DFT results

| Compound | Case | Theory | DMFT band gap in the paramagnetic phase [eV] | DMFT long-time local moment along one axis in the paramagnetic state, maximum over sites [Bohr magnetons] | Maximum root-mean-square z component of the instantaneous local moment in DMFT [Bohr magnetons] |
|---|---|---|---|---|---|
| hexagonal MnScO$_{3}$ | double counting: following, bands: pbesol, kelvin: 600 | PBEsol+DMFT at 600 K, paramagnetic | 1.6 | 3.88 | 3.96 |